DFT results

- CdI2-type HfSe2: PBE+D3(BJ) cell volume V (Z = 1) 72.92 Å³, volume per atom 24.31 Å³
- delafossite CuAlO2 (space group R-3m, no. 166): GGA-PBEsol cell volume V (hexagonal axes, Z = 3) 118.9 Å³
- ordered Sc0.4In0.4Ga0.2N (space group Immm, no. 71): HSE06 hybrid DFT cell volume V 228.7 Å³, number of atoms in the cell 20
- θ-Al2Cu (space group I4/mcm, no. 140): DFT-LDA cell volume V 169.1 Å³, number of atoms in the cell 12
- Ga4SnS7 (space group Pc, no. 7): vdW-DF-cx cell volume V 546.2 Å³, number of formula units Z 2
- CaNi2GaSi (space group I4mm, no. 107): rMS-RPBEl cell volume V 162.3 Å³, number of formula units Z 2
- cubic perovskite SrSnO3: PET-MAD-S 1.6 (machine-learned potential) cell volume V 66.99 Å³, number of formula units Z 1, volume per atom 13.40 Å³
- LiVFeGe (space group F-43m, no. 216): GGA-PBE cell volume V (Z = 4) 187.4 Å³
- Hf2TaNbC4 (space group C2/m, no. 12): r2SCAN meta-GGA cell volume V 188.0 Å³, number of formula units Z 2
- CaGeTe2 (space group Imma, no. 74): PET-OMAD-S (machine-learned potential) cell volume V 919.8 Å³, number of atoms in the cell 32
- Ac2SiO5 (space group P21/c, no. 14): PBE0 cell volume V 512.6 Å³, number of atoms in the cell 32
- K2LiIrO6 (space group Fm-3m): GGA-PBE cell volume V 537.2 Å³, number of atoms in the cell 40, volume per atom 13.43 Å³
- Ni3AgAl4 (space group Cmmm): GGA-PBE cell volume V 212.1 Å³, number of formula units Z 2
- SrInRhO4 (space group Pnma, no. 62): r2SCAN meta-GGA cell volume V 346.4 Å³, number of formula units Z 4, volume per atom 12.37 Å³
- Bi3GaSe6 (space group R3m, no. 160): r²SCAN+D3(BJ)+SOC cell volume V (hexagonal axes, Z = 3) 808.0 Å³
- Sr2RuCrO6 (space group I4/m, no. 87): PBE+U cell volume V 246.2 Å³, number of formula units Z 2